Simulation summary

InSbTe2 [P4/mmm]; r²SCAN+rVV10; bulk elastic modulus 52 GPa
Fe5Sb(PO4)6 [P1], 121Sb Mössbauer spectrum; r²SCAN; Sb isomer shift relative to InSb 9.39 mm/s; Sb quadrupole coupling constant -0.49 mm/s; EFG tensor eigenvalue Vzz for Sb 1.11 ×10²¹ V/m²; Sb-site field-gradient asymmetry parameter 0.84
Na2CeCdO4 [P2/m]; r²SCAN; dNN(Ce–O) 2.21 Å; dNN(Cd–O) 2.36 Å; dNN(Na–O) 2.37 Å
Pm-3m NbO(110) on I-42d CuGaSe2(101); r²SCAN+rVV10; shortest film–substrate distance 2.50 Å; interface dipole potential -2.06 eV
HfNbAl2 [P4/mmm]; r²SCAN; EFG tensor eigenvalue Vzz for Hf 13.4 ×10²¹ V/m²; Hf-site field-gradient asymmetry parameter 0.00; magnitude of CQ(Hf) 1089 MHz; highest NQR transition frequency for Hf 233 MHz; EFG tensor eigenvalue Vzz for Nb 4.94 ×10²¹ V/m²; Nb-site field-gradient asymmetry parameter 0.00
LaMn2C2 [Fddd]; r²SCAN; unscreened Drude plasma frequency ħω_p 2.13 eV; lowest of the three principal unscreened plasma energies 1.93 eV; lowest volume plasmon energy Ep 11.87 eV; total solar absorptance of an opaque surface 50 %; visible transmittance T_vis at a film thickness of 10 nm 29 %; spectral extent of optical hyperbolicity 0.00 eV
ordered Mg0.5Hg0.5Se [R3m]; r²SCAN+rVV10; square root of the per-axis mean-square displacement (MSD) of Mg at 298 K 0.142 Å; square root of the per-axis mean-square displacement (MSD) of Hg at 298 K 0.204 Å; square root of the per-axis mean-square displacement (MSD) of Se at 298 K 0.145 Å
CsAs4O6I [P6/mmm]; r²SCAN+rVV10; square root of the per-axis mean-square displacement (MSD) of Cs at 0 K 0.046 Å; square root of the per-axis mean-square displacement (MSD) of As at 0 K 0.041 Å; square root of the per-axis mean-square displacement (MSD) of O at 0 K 0.061 Å; square root of the per-axis mean-square displacement (MSD) of I at 0 K 0.047 Å